r2SCAN gives SiO2 (C2221) (remark: signs depend on the cell's orientation) an electrons' part of the Pockels coefficient (r41) of 0.15 pm/V, an electrons' part of the Pockels coefficient (r63) of 0.15 pm/V and an electrons' part of the Pockels coefficient (r52) of 0.15 pm/V.
PET-OMAD-S (machine-learned potential) gives AgCu<sub>5</sub> (P4/mmm, #123) (ε_[110] = +0.75%, uniaxial) a lowest optical phonon at the zone centre (negative if imaginary) of 79.90 cm⁻¹.
r2SCAN predicts that YCoH<sub>4</sub> (Cmcm, #63) has an electron density of states mass of 1.3 m_e, an effective density of conduction states at 300 K of 3.6e+19 per cm³, a distance to the next conduction band of its spin of 0.31 eV, a hole mass of 0.31 m_e, a hole density of states mass of 0.31 m_e and an effective density of valence states at 300 K of 4.4e+18 per cm³.
PBEsol gives the cesium iridium sulfide CsIrS2 (P63/mmc, No. 194) a static dielectric constant of 12.2.
r2SCAN predicts that PuF<sub>3</sub> (P6<sub>3</sub>/mmc, #194) has an electron mass (in the ab plane) of 21 m_e and an electron mass (along c) of 17 m_e.
r2SCAN predicts that CaPb<sub>2</sub>UO<sub>6</sub> (10-1) (P2<sub>1</sub>/c, #14) (O-terminated, with O beneath) has a surface energy of 0.60 J/m2.
r2SCAN predicts that Zr2Mo (P-3m1) has a formation energy of 0.08 eV/atom.
r2SCAN predicts that Hf<sub>2</sub>O<sub>3</sub> (P-4m2, #115) has a formation energy of -3.32 eV/atom.